Simulation summary

crystal	space group	method	result
ZnAl2	I4/mmm	r2SCAN	plasma frequency 11.74 eV; rms Fermi velocity 15.3 ×10⁵ m/s; resistivity times mean free path 5.70 ×10⁻¹⁶ Ω m²; lowest plasma frequency 11.39 eV; highest plasma frequency 11.91 eV; resistivity times mean free path along best axis 5.60 ×10⁻¹⁶ Ω m²
ScTi2Ir9	P4/mmm	r2SCAN	plasma frequency 5.31 eV; rms Fermi velocity 4.20 ×10⁵ m/s; resistivity times mean free path 8.17 ×10⁻¹⁶ Ω m²; lowest plasma frequency 4.76 eV; highest plasma frequency 5.56 eV; resistivity times mean free path along best axis 7.37 ×10⁻¹⁶ Ω m²
HfMnFe	Imma	r2SCAN	plasma frequency 3.72 eV; rms Fermi velocity 3.76 ×10⁵ m/s; resistivity times mean free path 14.2 ×10⁻¹⁶ Ω m²; lowest plasma frequency 3.55 eV; highest plasma frequency 3.82 eV; resistivity times mean free path along best axis 13.3 ×10⁻¹⁶ Ω m²
La5Sb3	P63/mcm	r2SCAN+rVV10	plasma frequency 2.41 eV; rms Fermi velocity 3.13 ×10⁵ m/s; resistivity times mean free path 30.9 ×10⁻¹⁶ Ω m²; lowest plasma frequency 1.86 eV; highest plasma frequency 3.25 eV; resistivity times mean free path along best axis 18.1 ×10⁻¹⁶ Ω m²
Hf4AuC2N	R-3m	r2SCAN	plasma frequency 4.15 eV; rms Fermi velocity 4.94 ×10⁵ m/s; resistivity times mean free path 15.1 ×10⁻¹⁶ Ω m²; lowest plasma frequency 2.78 eV; highest plasma frequency 4.68 eV; resistivity times mean free path along best axis 11.8 ×10⁻¹⁶ Ω m²
Sc3PtGa2Al3	P-62m	r2SCAN	plasma frequency 2.40 eV; rms Fermi velocity 4.01 ×10⁵ m/s; resistivity times mean free path 36.2 ×10⁻¹⁶ Ω m²; lowest plasma frequency 2.08 eV; highest plasma frequency 2.93 eV; resistivity times mean free path along best axis 23.6 ×10⁻¹⁶ Ω m²
Y8SbTe4Se3	R-3m	r2SCAN+rVV10	plasma frequency 3.17 eV; rms Fermi velocity 4.82 ×10⁵ m/s; resistivity times mean free path 26.3 ×10⁻¹⁶ Ω m²; lowest plasma frequency 2.43 eV; highest plasma frequency 3.47 eV; resistivity times mean free path along best axis 22.3 ×10⁻¹⁶ Ω m²
La2Mg3Cu2	C2/m	r2SCAN	plasma frequency 2.97 eV; rms Fermi velocity 3.98 ×10⁵ m/s; resistivity times mean free path 23.7 ×10⁻¹⁶ Ω m²; lowest plasma frequency 2.73 eV; highest plasma frequency 3.14 eV; resistivity times mean free path along best axis 21.7 ×10⁻¹⁶ Ω m²
AgRhF5	C2/c	r2SCAN	plasma frequency 0.80 eV; rms Fermi velocity 1.15 ×10⁵ m/s; resistivity times mean free path 94.8 ×10⁻¹⁶ Ω m²; lowest plasma frequency 0.36 eV; highest plasma frequency 1.19 eV; resistivity times mean free path along best axis 45.1 ×10⁻¹⁶ Ω m²
Tb5Ni2In4	Pbam	r2SCAN	plasma frequency 2.82 eV; rms Fermi velocity 3.24 ×10⁵ m/s; resistivity times mean free path 22.4 ×10⁻¹⁶ Ω m²; lowest plasma frequency 1.79 eV; highest plasma frequency 3.86 eV; resistivity times mean free path along best axis 14.0 ×10⁻¹⁶ Ω m²
LaCoRhAs2	P4/nmm	r2SCAN	plasma frequency 3.97 eV; rms Fermi velocity 4.71 ×10⁵ m/s; resistivity times mean free path 15.9 ×10⁻¹⁶ Ω m²; lowest plasma frequency 2.58 eV; highest plasma frequency 4.51 eV; resistivity times mean free path along best axis 12.8 ×10⁻¹⁶ Ω m²
FeAgZn4	P4/mmm	r2SCAN	plasma frequency 7.19 eV; rms Fermi velocity 10.0 ×10⁵ m/s; resistivity times mean free path 10.9 ×10⁻¹⁶ Ω m²; lowest plasma frequency 7.06 eV; highest plasma frequency 7.25 eV; resistivity times mean free path along best axis 10.5 ×10⁻¹⁶ Ω m²
Sr3Cu4Ga4	I-43m	r2SCAN	plasma frequency 3.86 eV; rms Fermi velocity 4.79 ×10⁵ m/s; resistivity times mean free path 16.4 ×10⁻¹⁶ Ω m²
ZnNi2Se3	P-3m1	r2SCAN	plasma frequency 2.67 eV; rms Fermi velocity 5.30 ×10⁵ m/s; resistivity times mean free path 38.2 ×10⁻¹⁶ Ω m²; lowest plasma frequency 2.38 eV; highest plasma frequency 2.80 eV; resistivity times mean free path along best axis 33.8 ×10⁻¹⁶ Ω m²
Ba2CaAlSi2	Ibam	r2SCAN	plasma frequency 1.79 eV; rms Fermi velocity 2.84 ×10⁵ m/s; resistivity times mean free path 46.9 ×10⁻¹⁶ Ω m²; lowest plasma frequency 1.45 eV; highest plasma frequency 2.03 eV; resistivity times mean free path along best axis 38.3 ×10⁻¹⁶ Ω m²
La3Co2Si4	C2/m	r2SCAN	plasma frequency 2.22 eV; rms Fermi velocity 2.94 ×10⁵ m/s; resistivity times mean free path 31.7 ×10⁻¹⁶ Ω m²; lowest plasma frequency 1.74 eV; highest plasma frequency 2.44 eV; resistivity times mean free path along best axis 27.8 ×10⁻¹⁶ Ω m²